Calculated properties

[hybrid DFT (HSE06)] β-germanium diselenide(011) slab, terminated by 2 Se over Se, Se, Ge and 2 Ge, from the bulk band edges: surface electron affinity = 3.9 eV
[HSE06@PBE] tetragonal NaMgSb(101) slab (space group P4/nmm), slab thickness = 11.8 Å: surface electron affinity = 3.9 eV
[DFT (r2SCAN)] α-calcium nitride(111) slab, terminated by 3 Ca over 3 Ca and 3 Ca, from the bulk band edges: surface electron affinity = 0.9 eV
[hybrid DFT (HSE06)] rhombohedral Ag3CuO2(10-11) slab (space group R-3m), terminated by half a plane of Ag over O, from the bulk band edges: surface electron affinity = 5.0 eV
[DFT (r2SCAN)] orthorhombic AgHg2BS4(110) slab (space group Pmn21), terminated by Ag over S, from the bulk band edges: surface electron affinity = 4.6 eV
[DFT (r2SCAN)] hexagonal CA6(10-10) slab (space group P63mc), terminated by Ca (out of CaAl6O2) over O, half a plane of O, Al6O2 (out of CaAl6O2) and 2 O, from the bulk band edges: surface electron affinity = 1.0 eV
[hybrid DFT (HSE06)] Bi2Sb2S3Te3, 2D form: electron affinity = 4.5 eV
[DFT (r2SCAN)] hexagonal KZnBe3F9(11-20) slab (space group P-6c2), terminated by F over half a plane of Be2F4, F, Be and 4 F, from the bulk band edges: surface electron affinity = 3.4 eV
[DFT (r2SCAN)] orthorhombic ZnBe2S3(100) slab (space group Fdd2), terminated by S over ZnBe2S, from the bulk band edges: surface electron affinity = 3.0 eV
[DFT (PBEsol)] hexagonal CsY2TlSe4(11-20) slab (space group P-6m2), slab thickness = 6.2 Å: surface electron affinity = 2.7 eV
[r2SCAN+rVV10] monoclinic W3MoS4Te4 (space group Cm), 2D form, 1L: surface electron affinity = 3.8 eV
[hybrid DFT (HSE06)] monoclinic Ba3Al10GeO20(100) slab (space group C2/m), terminated by 2 O over Ba, from the bulk band edges: surface electron affinity = 0.3 eV